Computed values

PET-OMAD-S+D3(BJ) (machine-learned potential) run on Rb3NaLi4S4 in P-43m finished: unit cell volume = 297.9 Å³, number of formula units Z = 1
HSE06 hybrid DFT run on MnAl2 in P4/mmm (remark: doubtful) finished: unit cell volume = 53.49 Å³, number of atoms in the cell = 3
PET-OMat-S (machine-learned potential) run on TiWMoC2 in R3m finished: unit cell volume (hexagonal axes, Z = 3) = 177.5 Å³
rev-vdW-DF2 run on HfZrTiTeSe5 in Cm finished: unit cell volume = 448.4 Å³, number of formula units Z = 2, volume per atom = 24.91 Å³